1. Ni2PbGa2 (space group P63/mmc): HSE06 cell volume V 165.4 Å³, number of atoms in the cell 10, volume per atom 16.54 Å³
2. B2Al2NAsP2 (space group C2): HSE06 cell volume V (Z = 2) 218.1 Å³
3. Bi2Se2S (space group P2/m): PBE+D3(BJ) cell volume (10 atoms) 273.8 Å³, volume per atom 27.38 Å³
4. C5H5FIN (space group P21/m): rVV10 cell volume V 348.1 Å³, number of formula units Z 2
5. In2GaAlSb4 (space group Pmm2): PET-MAD-S 1.6 (machine-learned potential) volume of the unit cell 256.2 Å³, number of atoms in the cell 8, volume per atom 32.02 Å³
6. Mg4Hg3O7 (space group R-3m): PBE volume of the conventional unit cell (hexagonal axes, Z = 3) 496.1 Å³
7. BaHgSn (space group P63/mmc): r2SCAN+rVV10 unit cell volume 200.2 Å³, number of atoms in the cell 6
8. ZnTe (space group F-43m): PET-MAD-S 1.6 (machine-learned potential) cell volume V 228.1 Å³, number of formula units Z 4
9. BaCaMg (space group Imma): PBEsol unit cell volume 482.2 Å³, number of atoms in the cell 12, volume per atom 40.18 Å³
10. NpIBrF (space group R3m): r2SCAN+rVV10 unit cell volume (hexagonal axes) 336.4 Å³, number of formula units Z 3, volume per atom 28.03 Å³
11. Co2SeO4F2 (space group C2/c): PBE+U conventional cell volume (Z = 4) 607.7 Å³, volume per atom 16.88 Å³
12. wurtzite-kesterite Ag2ZnSnS4: LDA cell volume V (16 atoms) 346.8 Å³
13. K3As5O9 (space group P31m): PBE cell volume V 368.2 Å³, number of formula units Z 1
14. TaMnIrPt (space group Pmmm): r2SCAN unit-cell volume (4 atoms) 59.72 Å³
15. Na2V3F8 (space group C2/m): r2SCAN+U unit cell volume 351.5 Å³, number of atoms in the cell 26, volume per atom 13.52 Å³
16. HfMo3N4 (space group P2/m): PET-MAD-S 1.6 (machine-learned potential) unit cell volume 83.69 Å³, number of formula units Z 1, volume per atom 10.46 Å³
17. La6NiIr2Pt (space group R3): r2SCAN volume of the unit cell (hexagonal axes) 898.2 Å³, number of formula units Z 3
18. Ba5SrTi4O14 (space group Amm2): SevenNet-0 (machine-learned potential) cell volume V 695.6 Å³, number of atoms in the cell 48
19. hcp Li (space group P63/mmc): PET-OMAD-S (machine-learned potential) unit cell volume (2 atoms) 40.51 Å³
20. SnZr3SeTe7 (space group Pm): r2SCAN+D3(BJ) cell volume V (12 atoms) 374.1 Å³
21. Mg15Te4Se11 (space group P21): r2SCAN volume of the unit cell (Z = 2) 1687 Å³
22. ZnSnO2 (space group P4mm): LDA unit cell volume 63.71 Å³, number of atoms in the cell 4
23. PbB4O7 (space group Pmn21): revPBE+D3 conventional cell volume 207.6 Å³, number of atoms in the cell 24
24. NiPd5Pt6 (space group Immm): r2SCAN cell volume V 355.7 Å³, number of formula units Z 2, volume per atom 14.82 Å³
25. Al4InP3Sb2 (space group Imm2): r2SCAN volume of the conventional unit cell 496.4 Å³, number of formula units Z 2, volume per atom 24.82 Å³
26. BaHg3Fe2Os2O12 (space group Pn-3): r2SCAN+rVV10 conventional cell volume (Z = 2) 473.6 Å³, volume per atom 11.84 Å³
27. Ba2AsI (space group R-3m): r2SCAN conventional cell volume (hexagonal axes, 12 atoms) 507.0 Å³
28. Ca8PbBi5 (space group I-4): r2SCAN+rVV10 unit cell volume (28 atoms) 891.2 Å³, volume per atom 31.83 Å³
29. ordered Hf0.5Ti0.5S2 (space group P-3m1): rev-vdW-DF2 volume of the unit cell (6 atoms) 122.6 Å³, volume per atom 20.43 Å³
30. HgScAu (space group Cmcm): HSE06 unit cell volume 238.7 Å³, number of formula units Z 4
31. Hf4Si3Ge (space group Pmm2): r2SCAN+SOC unit cell volume 161.4 Å³, number of formula units Z 1
32. Ta2RhH2 (space group I4/mmm): PBEsol conventional cell volume (Z = 2) 106.6 Å³